* BiTaO4 [P-1], Lu substituting for Bi (site 2 of 2), 1 in 4: r²SCAN substitution energy -6.28 eV